Calculated properties

Task: estimate the r²SCAN result for cubic Sr2Ir2O7 (strontium iridium oxide) (Fd-3m, no. 227).
Answer: volume of the conventional unit cell 1134 Å³ and number of formula units Z 8

Task: estimate the r²SCAN+U result for YbMnF5 (C2/c).
Answer: unit cell volume (28 atoms) 419.4 Å³

Task: estimate the r²SCAN result for monoclinic La2(SeO3)3 (Cc, no. 9).
Answer: volume of the conventional unit cell (Z = 4) 866.3 Å³

Task: estimate the LDA result for Pb2MgH6 (I4/mmm).
Answer: unit cell volume 205.9 Å³ and number of formula units Z 2

Task: estimate the PET-OMat-S (machine-learned potential) result for Cs2RbCr3Se6 (Cm).
Answer: cell volume V 633.0 Å³, number of formula units Z 2 and volume per atom 26.37 Å³

Q: What does PBEsol give for orthorhombic CdGePAs (I212121, no. 24)?
A: The unit cell volume is 376.2 Å³, the number of atoms in the cell is 16 and the volume per atom is 23.51 Å³.

Q: What does MACE-MPA-0 (machine-learned potential) give for trigonal intermetallic FePtNi (P3m1, no. 156)?
A: The conventional cell volume is 39.72 Å³, the number of atoms in the cell is 3 and the volume per atom is 13.24 Å³.

Q: What does PBEsol give for Fe4Co8InGa3 (Pm-3m)?
A: The volume of the unit cell is 184.7 Å³ and the number of atoms in the cell is 16.